Fm-3m Ar(100) on Pm-3m BaSnO3(100)
functional: r²SCAN+rVV10
interfacial work of separation: 0.162 J m-2
minimum interfacial distance: 3.33 angstrom
interface dipole potential: -0.169 eV

O$_{60}$La$_{40}$ glass, point defect Ti$_{\mathrm{i}}$
functional: HSE06
remark: this method failed its lab check; a learned potential made the glass
σ of ε(+4/+3) − E$_{VBM}$ over sites: 0.21 eV
σ of ε(+3/+2) − E$_{VBM}$ over sites: 0.39 eV
σ of ε(+2/+1) − E$_{VBM}$ over sites: 0.13 eV
σ of ε(+1/0) − E$_{VBM}$ over sites: 0.23 eV
σ of ε(+4/+2) − E$_{VBM}$ over sites: 0.24 eV
σ of ε(+3/+1) − E$_{VBM}$ over sites: 0.23 eV

InGa$_3$P$_3$Bi in R3m, no. 160
functional: LDA
average DOS within approximately ±0.2 eV of the Fermi level: 0.098 states/eV per atom

AgPt2O6 in P-31m
functional: r²SCAN
bulk modulus B: 122 GPa

AuF4 in Fdd2
functional: r²SCAN
c$_V$(298 K): 0.382 kJ/(kg K)

Tl$_2$YPuO$_6$ in Fm$\bar{3}$m, no. 225
functional: r²SCAN
cell volume per atom: 15.8 Å³ per atom

Ba$_2$LuO$_3$F in P4/nmm, no. 129
functional: HSE06
theoretical minimum direct energy gap: 4.900 eV

Cs3Li2CeCl9 in P-3m1
functional: r²SCAN+rVV10 shifted to the HSE06 gap
theoretical absorption onset relative to the band gap: 0.24 eV
photon energy at which the direct absorption coefficient reaches 10 μm⁻¹: 3.24 eV
direct-transition absorption coefficient α(589 nm): 0.00 per μm
ideal PCE at 0.5 μm absorber thickness (direct transitions only): 9.6 %